AlYLa2O6 (P21, no. 4) was studied in r2SCAN, where its average nearest-neighbor distance around La (CN = 7) equals 2.501 Å and its average nearest-neighbor distance around Y (CN = 7) equals 2.421 Å.